* Pb₂HgO₂(SO₄) [C2]: r²SCAN energy above hull 33 meV/atom, cohesive energy 3.89 eV/atom, density 7.34 g/cm³, formation energy with spin-orbit coupling -1.218 eV/atom
* AgPoF₆ [Fm3̄m]: r²SCAN field gradient Vzz (Ag) 0.00 ×10²¹ V/m², field gradient Vzz (Po) 0.00 ×10²¹ V/m², field gradient Vzz (F) 15.8 ×10²¹ V/m², field gradient's asymmetry (F) 0.00
* CsCdAuS₂ [Cmme]: r²SCAN-L calculated band gap 2.4 eV; vs lab value: CsCdAuS2 (orthorhombic): band gap = 3.06 eV
* Rh₃Sb₂As₂ [P2₁/c]: r²SCAN states at Fermi level with spin-orbit coupling 0.55 per eV per atom